Simulation summary

ScSb2 (space group Pnma) by r2SCAN meta-GGA → Sc-3d N(EF) per eV per Sc atom 0.57, Sb-5s N(EF) per eV per Sb atom 0.027, Sb-5p N(EF) per eV per Sb atom 0.37
SnPtU (space group P-62m) by r2SCAN meta-GGA → U-6d N(EF) per eV per U atom 0.36, U-5f N(EF) per eV per U atom 0.71, Pt-5d N(EF) per eV per Pt atom 0.15, Sn-5s N(EF) per eV per Sn atom 0.040, Sn-5p N(EF) per eV per Sn atom 0.18
SrRuRh2Ga4 (space group R-3m) by r2SCAN meta-GGA → Sr-4d N(EF) per eV per Sr atom 0.21, Ru-4d N(EF) per eV per Ru atom 0.45, Rh-4d N(EF) per eV per Rh atom 0.28, Ga-4s N(EF) per eV per Ga atom 0.029, Ga-4p N(EF) per eV per Ga atom 0.16
ordered Ba0.5Sr0.5Sn2 (space group F-43m) by r2SCAN meta-GGA → Ba-5d N(EF) per eV per Ba atom 0.056, Sr-4d N(EF) per eV per Sr atom 0.025, Sn-5s N(EF) per eV per Sn atom 0.023, Sn-5p N(EF) per eV per Sn atom 0.073
Sr2IrGa6 (space group P-3m1) by r2SCAN meta-GGA → Sr-4d N(EF) per eV per Sr atom 0.22, Ir-5d N(EF) per eV per Ir atom 0.42, Ga-4s N(EF) per eV per Ga atom 0.049, Ga-4p N(EF) per eV per Ga atom 0.27
AuTe2Cl (space group Cmcm) by r2SCAN+rVV10 → Au-5d N(EF) per eV per Au atom 0.038, Te-5s N(EF) per eV per Te atom 0.004, Te-5p N(EF) per eV per Te atom 0.081, Cl-3p N(EF) per eV per Cl atom 0.013
AuCu2Si (space group Pmm2) by r2SCAN meta-GGA → Cu-3d N(EF) per eV per Cu atom 0.10, Au-5d N(EF) per eV per Au atom 0.091, Si-3p N(EF) per eV per Si atom 0.38
Y6P2Te3Se (space group C2/m) by r2SCAN+rVV10 → Y-4d N(EF) per eV per Y atom 0.53, P-3p N(EF) per eV per P atom 0.059, Te-5s N(EF) per eV per Te atom 0.005, Te-5p N(EF) per eV per Te atom 0.072, Se-4p N(EF) per eV per Se atom 0.036
La3NiAu3 (space group Imm2) by r2SCAN meta-GGA → La-5d N(EF) per eV per La atom 0.96, La-4f N(EF) per eV per La atom 0.10, Ni-3d N(EF) per eV per Ni atom 0.32, Au-5d N(EF) per eV per Au atom 0.053
Zn3Pt4Fe (space group Pmma) by r2SCAN meta-GGA → Fe-3d N(EF) per eV per Fe atom 0.69, Pt-5d N(EF) per eV per Pt atom 0.22, Zn-3d N(EF) per eV per Zn atom 0.008
ZnIrRh2 (space group P4/mmm) by r2SCAN meta-GGA → Rh-4d N(EF) per eV per Rh atom 0.95, Ir-5d N(EF) per eV per Ir atom 1.28, Zn-3d N(EF) per eV per Zn atom 0.023
RuU2C2 (space group I4/mmm) by r2SCAN meta-GGA → U-6d N(EF) per eV per U atom 0.17, U-5f N(EF) per eV per U atom 0.68, Ru-4d N(EF) per eV per Ru atom 0.25, C-2p N(EF) per eV per C atom 0.042
Ir3Hf2Y (space group P4/mmm) by r2SCAN meta-GGA → Y-4d N(EF) per eV per Y atom 0.74, Hf-5d N(EF) per eV per Hf atom 0.51, Ir-5d N(EF) per eV per Ir atom 0.54
ZnRh2Zr3 (space group P4/mmm) by r2SCAN meta-GGA → Zr-4d N(EF) per eV per Zr atom 0.84, Rh-4d N(EF) per eV per Rh atom 0.56, Zn-3d N(EF) per eV per Zn atom 0.012
ZnTaTi2 (space group P4/mmm) by r2SCAN meta-GGA → Ti-3d N(EF) per eV per Ti atom 0.87, Ta-5d N(EF) per eV per Ta atom 0.57, Zn-3d N(EF) per eV per Zn atom 0.016
In2Zn4Y3 (space group C2/m) by r2SCAN meta-GGA → Y-4d N(EF) per eV per Y atom 1.11, Zn-3d N(EF) per eV per Zn atom 0.014, In-5s N(EF) per eV per In atom 0.011, In-5p N(EF) per eV per In atom 0.29